DFT results

At the r2SCAN + spin-orbit coupling level, Ca5Al2P6 (Pbam, No. 55) (remark: The undoped crystal's own electrons and holes change the coefficient by 10 μV/K or more up to 10¹⁹ per cm³ at 900 K, and the second set's often at heavier doping and lower temperature too. Those values hang on the gap, and on giving electrons and holes the same relaxation time. r2SCAN usually makes a gap too narrow. HSE06 gives these bands a gap of 1.19 eV) shows an a-axis electrical conductivity per relaxation time σ/τ of the undoped material at 600 K of 0.00070 ×10¹⁸ per Ω m s, an a-axis electrical conductivity per relaxation time σ/τ of the undoped material at 900 K of 0.012 ×10¹⁸ per Ω m s, an undoped electrical conductivity over relaxation time along the b axis at 600 K of 0.0029 ×10¹⁸ per Ω m s, an undoped electrical conductivity over relaxation time along the b axis at 900 K of 0.054 ×10¹⁸ per Ω m s, an undoped conductivity σ along lattice vector c divided by scattering time τ at 600 K of 0.010 ×10¹⁸ per Ω m s and an undoped conductivity σ along lattice vector c divided by scattering time τ at 900 K of 0.22 ×10¹⁸ per Ω m s. At the HSE06 level, C16H13Cl2N3S (C2/c) shows a calculated minimum direct band gap of 2.76 eV and a calculated band gap in the presence of spin-orbit coupling of 2.72 eV. According to r2SCAN, FePd3Pt2 (Cmmm) has an imaginary dielectric function ε2 (interband only) at 0.5 eV of 93, an imaginary dielectric function ε2 (interband only) at 0.75 eV of 67, an imaginary dielectric function ε2 (interband only) at 1 eV of 57, an imaginary dielectric function ε2 (interband only) at 1.25 eV of 51, an imaginary dielectric function ε2 (interband only) at 1.5 eV of 41 and an imaginary dielectric function ε2 (interband only) at 2 eV of 26. According to r2SCAN, the (0001) surface of CaPdTeO6 (P-31c) (ending in half a plane of Ca over 3 O, from the bulk band edges) has a valence band maximum below the vacuum level of 5.01 eV.